First-principles data

Formula  Symmetry  System  Functional  Remark  Result
cubic Ca3InO  Pm-3m, No. 221  at 6 GPa  r2SCAN meta-GGA  -  electron-phonon coupling parameter 0.392; electron mean free path (EMFP) at room temperature 5.241 nm
tetragonal BaPtIn2Sn  I4mm, No. 107  119Sn Mössbauer spectroscopy  r2SCAN meta-GGA  -  Sn IS vs. CaSnO3 or SnO2 2.12 mm/s; quadrupole splitting ΔEQ of Sn 0.25 mm/s; Vzz at the Sn nucleus -3.05 ×10²¹ V/m²; tin electric field gradient (EFG) asymmetry parameter 0.00
alpha-Hg2MoO4  C2/c  -  r2SCAN+rVV10  without LO-TO splitting  highest-frequency Γ mode without LO–TO splitting 891 cm⁻¹
CuInCrS4  Imma  -  r2SCAN with spin–orbit coupling  -  magnetic anisotropy constant K 0.053 MJ/m³; anisotropy energy E_ani 0.044 meV per magnetic atom; spin contribution to the magnetization 0.18 T
cubic NaCaAs  F-43m, No. 216  -  DFT-LDA  doubtful  conduction-band effective mass 0.19 m_e
SrIn2P2  P63/mmc  -  HSE06 hybrid DFT  -  ε(0) 15.8
tetragonal Ti2VGa2  P4/mbm, No. 127  -  r2SCAN meta-GGA  -  nearest-neighbour Ga–Ga distance 2.47 angstrom; nearest-neighbour Ti–Ga distance 2.57 angstrom; nearest-neighbour V–Ga distance 2.66 angstrom
tetragonal MgCdZn2Te4  I-42m, No. 121  indium at the cadmium position (In_Cd)  DD-RSH-CAM  -  (-1/+1) thermodynamic transition level above the valence band edge 2.20 eV; (-1/+1) thermodynamic transition level below the conduction band edge 0.53 eV
tetragonal ThGa2  I41/amd, No. 141  conduction electrons  r2SCAN with spin–orbit coupling  The undoped crystal's own electrons and holes change the coefficient by 10 μV/K or more up to 10²⁰ per cm³ at 300 K, up to 10²¹ at 600 K and up to 10²¹ at 900 K, and the second set's often at heavier doping and lower temperature too. Those values, of which some even have their sign reversed, hang on the overlap, and on giving electrons and holes the same relaxation time. r2SCAN can close a real gap. HSE06 gives these bands no gap  max. power factor/τ (T = 300 K) 65 ×10¹⁰ W/(m K² s); max. power factor/τ (T = 600 K) 94 ×10¹⁰ W/(m K² s); max. power factor/τ (T = 900 K) 70 ×10¹⁰ W/(m K² s)
orthorhombic Ag4BrF3  Cmmm, No. 65  -  r2SCAN meta-GGA  -  D(EF) 0.017 per eV per atom
monoclinic RbBa2TeO6  P21/c, No. 14  -  r2SCAN meta-GGA  -  intraband plasma frequency 0.42 eV; rms band velocity at the Fermi level 0.75 ×10⁵ m/s; product of electrical resistivity ρ and carrier mean free path λ 226 ×10⁻¹⁶ Ω m²; smallest principal plasma frequency 0.34 eV; maximum Drude plasma frequency 0.45 eV; ρ0λ along the best axis 199 ×10⁻¹⁶ Ω m²
triclinic GeHTe  P-1, No. 2  -  r2SCAN+rVV10 shifted to the HSE06 gap  -  calculated E_onset − Eg 0.27 eV; threshold energy for direct absorption of 10 per micrometer 1.10 eV; α_dir(589 nm) 29 per μm; maximum theoretical PV efficiency for a 0.5-micrometer-thick absorber (direct absorption only) 7.2 %
monoclinic MgPd2Ga2  C2/c, No. 15  -  r2SCAN meta-GGA  -  Pd 4d electron count per atom (filled states) 9.4; DOS-weighted average of E − EF over occupied Pd 4d states -3.59 eV; Ga 4s electron count per atom (filled states) 1.2; DOS-weighted average of E − EF over occupied Ga 4s states -6.74 eV; Ga 4p electron count per atom (filled states) 2.3; DOS-weighted average of E − EF over occupied Ga 4p states -3.56 eV
orthorhombic KAgO2  Cmcm, No. 63  -  r2SCAN meta-GGA  -  conduction-band effective mass 1.16 m_e
tetragonal Sc5Co4Ni  P4/mmm, No. 123  under uniaxial strain of +1.6% in the [100] direction  rMS-RPBEl  -  average DOS within approximately ±0.2 eV of the Fermi level 0.436 states/eV per atom; spin polarization near EF 27.75 %; largest atomic spin magnetic moment 1.020 μ_B
hexagonal La3Mg3Ni2Cu  P-62m, No. 189  (21-30) slab, spin polarisation off  r2SCAN meta-GGA  -  surface energy 0.93 J m⁻²
tetragonal In2SnS  I-42d, No. 122  under uniaxial strain of +2.25% in the [110] direction  PET-OMat-S (machine-learned potential)  -  frequency of the lowest Γ-point optical mode (negative values denote imaginary frequencies) 33.11 cm⁻¹
Hf3Ta3In2  I4mm  -  r2SCAN meta-GGA  -  calculated band gap 0.00 eV
cubic lithium antimonide  -  -  r2SCAN meta-GGA  -  electron DOS effective mass 0.81 m_e; CB effective density of states at room temperature 1.8e+19 per cm³; E_CB2 − E_CB1 2.23 eV; mh* 0.36 m_e; density-of-states mass md* for holes 2.8 m_e; effective density of states for holes at room temperature 1.2e+20 per cm³
C5H6ClN3O3  P21/c  -  r2SCAN+rVV10 shifted to the HSE06 gap  -  static index of refraction (electronic only) 1.78; high-frequency dielectric constant 3.18; n at 589 nm 1.84; optical birefringence (λ → ∞) 0.488; optical anisotropy Δn (589 nm) 0.557; Abbe number Vd 19
hexagonal Y3Ir2AgIn3  P-62m, No. 189  at 4 GPa  EV93  -  calculated band gap 0.00 eV
monoclinic Ti2P2O9  P21/c, No. 14  under uniaxial strain of +0.8% in the [010] direction  DFT-LDA  -  calculated minimum direct energy gap 3.016 eV
tetragonal Hg2GeTe4  I-4, No. 82  -  r2SCAN+rVV10 shifted to the HSE06 gap  -  static index of refraction (electronic only) 3.52; high-frequency dielectric constant 12.4; n at 589 nm 4.24; optical birefringence (λ → ∞) 0.048; optical anisotropy Δn (589 nm) 0.250; threshold energy for direct absorption of 1 per micrometer 0.88 eV
monoclinic Ni4Ir2Pt3  C2/m, No. 12  -  r2SCAN meta-GGA  -  calculated energy gap including spin-orbit interaction 0.00 eV
Ru3Al4  R-3m  -  DFT (PBEsol)  -  average DOS within approximately ±0.2 eV of the Fermi level 0.479 states/eV per atom
monoclinic Tl3Tb2SbSe6  C2/m, No. 12  -  r2SCAN+rVV10  4f levels left out  energy above the convex hull 3 meV/atom; crystallographic density Dx 7.40 g/cc; spin-orbit-corrected formation energy per atom -1.166 eV per atom
monoclinic Y4Sb2AsSe  P2/m, No. 10  -  r2SCAN+rVV10  -  Y 4d electron count per atom (filled states) 2.0; Sb 5s electron count per atom (filled states) 1.5; DOS-weighted average of E − EF over occupied Sb 5s states -9.69 eV; Sb 5p electron count per atom (filled states) 3.9; DOS-weighted average of E − EF over occupied Sb 5p states -2.76 eV; As 4s electron count per atom (filled states) 1.5
orthorhombic CoRh2Se2O2  Imma, No. 74  -  r2SCAN meta-GGA  -  crystallographic density Dx 7.810 g/cc; average nearest-neighbor distance ⟨dNN⟩ 2.129 angstrom; lattice parameter along the a axis 6.604 angstrom; unit cell dimension b 6.687 angstrom; length of lattice vector c 8.757 angstrom; average O-site bond length (4 nearest neighbors) 2.083 angstrom
rhombohedral Mg2TlIn  R-3m, No. 166  -  r2SCAN meta-GGA  -  mean Bader basin volume V_Bader of Mg 8.8 Å³; mean Bader basin volume V_Bader of Tl 38.7 Å³; mean Bader basin volume V_Bader of In 39.2 Å³
a-Ga24Ge36Se33S7  -  -  r2SCAN with HSE06's shift  a learned potential made the glass  refractive index n at λ = 1550 nm 3.457
orthorhombic Ba5In4Te4S7  Imm2, No. 44  hole-type charge carriers  r2SCAN with spin–orbit coupling  -  Seebeck coefficient α for a doping density of 1e+18/cm³ at 900 K 584 uV/K; Seebeck coefficient α for a doping density of 1e+19/cm³ at 900 K 386 uV/K; Seebeck coefficient α for a doping density of 1e+20/cm³ at 900 K 193 uV/K; Seebeck coefficient α for a doping density of 1e+21/cm³ at 900 K 56 uV/K
α-arsenic telluride  C2/m, No. 12  hole-type charge carriers  HSE06 with spin–orbit coupling  -  Seebeck coefficient α for a doping density of 1e+18/cm³ at room temperature 430 uV/K; Seebeck coefficient α for a doping density of 1e+19/cm³ at room temperature 236 uV/K; Seebeck coefficient α for a doping density of 1e+20/cm³ at room temperature 95 uV/K; Seebeck coefficient α for a doping density of 1e+21/cm³ at room temperature 44 uV/K